First-principles data

GW (G0W0@HSE06) run on Pt2Se3S [P-3m1] finished: Z(VBM) = 0.77, QP weight at the CBM = 0.78
PET-OMat-S (machine-learned potential) run on Nb2C [P-3m1], +2.4% shear strain between [1-100] and [11-20] finished: strain energy Es = 3.428 meV per atom, shear stress component = 3.151 GPa
r²SCAN run on YRuZn [Imma] finished: average volume per atom = 17.9 A^3/atom
HSE06 + spin-orbit coupling run on Y2MgPtO6 [P21/c], electron carriers finished: thermoelectric power at 600 K and a carrier density of 1e+18 cm⁻³ = -758 μV/K, thermoelectric power at 600 K and a carrier density of 1e+19 cm⁻³ = -559 μV/K, thermoelectric power at 600 K and a carrier density of 1e+20 cm⁻³ = -362 μV/K, thermoelectric power at 600 K and a carrier density of 1e+21 cm⁻³ = -173 μV/K
GFN1-xTB (tight binding) run on Sn3Ge5 [I-42m] finished: average volume per atom = 19.5 A^3/atom
MS-PBEl run on RbHgBiBr3Cl3 [P1] finished: theoretical band gap = 3.18 eV
PBEsol run on LaMo2Si2C [P4/mmm] finished: lowest optical phonon frequency at Γ (imaginary shown as negative) = 127.5 cm⁻¹, phonon-limited basal-plane resistivity at 300 K = 36.20 μΩ-cm, c-axis ρe-ph at 300 K = 41.50 μΩ-cm, electron-phonon coupling strength λ = 0.510, electron MFP at 300 K = 4.607 nm
r²SCAN run on wurtzite AlN [P63mc], (10-10) surface finished: γ_surf = 2.42 J/m2